Simulation summary

In6P5As in Pmm2, neutral P vacancy (site 1 of 3), 24-atom cell by r²SCAN (remark: doubtful: the moment doesn't fit the electron count, so bands are partly filled on this k-mesh) -> calculated gap between the highest occupied and lowest unoccupied levels 0.000 eV
Sn5Ge7 in P3m1, no. 156, neutral Ge-site vacancy (V_Ge) (site 2 of 7), 36-atom cell by DFT-LDA -> calculated gap between the highest occupied and lowest unoccupied levels 0.000 eV
PbCdSn2Te4 in P2/m, no. 10, Ga atom occupying a Pb lattice site (Ga_Pb), 1 in 4 by HSE -> calculated gap between the highest occupied and lowest unoccupied levels 0.000 eV
stannite Cu2CdSnSe4, Si atom occupying a Se lattice site (Si_Se), 1 in 16 by r²SCAN -> calculated gap between the highest occupied and lowest unoccupied levels 0.000 eV
PbSnS2 in P3m1, no. 156, Au atom occupying a Pb lattice site (Au_Pb), 1 in 9 by DFT-LDA -> calculated gap between the highest occupied and lowest unoccupied levels 0.000 eV
Hg4Zn3Se2Te5 in Cm, no. 8, Ga atom occupying a Hg lattice site (Ga_Hg) (site 3 of 4), 1 in 12 by HSE -> calculated gap between the highest occupied and lowest unoccupied levels 0.000 eV
Ba2BiTaO6 in R-3, no. 148, Pd atom occupying a Ta lattice site (Pd_Ta), 1 in 4 by r2SCAN+rVV10 -> calculated gap between the highest occupied and lowest unoccupied levels 0.000 eV
InAl5PAs5 in P3m1, no. 156, neutral As interstitial (As_i), 48-atom cell by SCAN+rVV10 -> calculated gap between the highest occupied and lowest unoccupied levels 0.000 eV
laitakarite (Bi4Se3) in R-3m, no. 166 by r2SCAN+SOC -> calculated gap between the highest occupied and lowest unoccupied levels 0.000 eV
InGa3N2As2 in R3m, no. 160, O atom occupying a N lattice site (O_N) (next to 4 Ga), 25% O by HSE -> calculated gap between the highest occupied and lowest unoccupied levels 0.000 eV
CsKCd2Sb2 in P-3m1, no. 164, Ag atom occupying a Cd lattice site (Ag_Cd), 1 in 8 by mBEEF -> calculated gap between the highest occupied and lowest unoccupied levels 0.000 eV
chalcopyrite ZnGeAs2, Ga atom occupying a Ge lattice site (Ga_Ge), 1 in 10 by DFT-LDA -> calculated gap between the highest occupied and lowest unoccupied levels 0.000 eV
ZnTiN2 in I-42d, neutral Ti vacancy, 40-atom cell by HSE -> calculated gap between the highest occupied and lowest unoccupied levels 1.364 eV, total spin magnetic moment of the cell 4 μ_B, maximum site-projected spin moment 0.662 μ_B
InGa2Al5P8 in Pm, no. 6, neutral P-site vacancy (V_P) (site 6 of 8), 32-atom cell by HSE -> calculated gap between the highest occupied and lowest unoccupied levels 0.000 eV
eulytite (Bi4Si3O12), Au atom occupying a Bi lattice site (Au_Bi), 1 in 8 by mBJ -> calculated gap between the highest occupied and lowest unoccupied levels 2.273 eV
Mg2SeTe in Cm, no. 8, As atom occupying a Se lattice site (As_Se) (site 2 of 2), 1 in 12 by DD-r2SCANH -> calculated gap between the highest occupied and lowest unoccupied levels 1.866 eV, total spin magnetic moment of the cell 1 μ_B, maximum site-projected spin moment 0.459 μ_B
Y3RuI3 in P21/m, La substituting for Y (12-fold site), 1 in 12 by vdW-DF3-opt1 -> calculated gap between the highest occupied and lowest unoccupied levels 0.000 eV
Hg3SeTe2 in P3m1, no. 156 by HSE -> calculated gap between the highest occupied and lowest unoccupied levels 0.000 eV
Cd4Hg2SeTe5 in P3m1, no. 156 by TM -> calculated gap between the highest occupied and lowest unoccupied levels 0.174 eV
Ta3VN4 in P-6m2, neutral V-on-Ta antisite (site 2 of 2), 32-atom cell by MS-B86bl -> calculated gap between the highest occupied and lowest unoccupied levels 0.000 eV
NbCoCuIn in F-43m, no. 216, Ru atom occupying a Co lattice site (Ru_Co), 1 in 8 by rVV10 -> calculated gap between the highest occupied and lowest unoccupied levels 0.000 eV
Ta2Nb2As5P3 in Cm, no. 8 by MS0 -> calculated gap between the highest occupied and lowest unoccupied levels 0.000 eV
In6GaPAs6 in Cm, no. 8, Si atom occupying an As lattice site (Si_As) (site 2 of 6), 1 in 18 by DFT-LDA -> calculated gap between the highest occupied and lowest unoccupied levels 0.000 eV
PtS in P4_2/m, no. 84, Sc atom occupying a Pt lattice site (Sc_Pt) (site 2 of 3), 1 in 16 by GFN1-xTB (tight binding) -> calculated gap between the highest occupied and lowest unoccupied levels 0.000 eV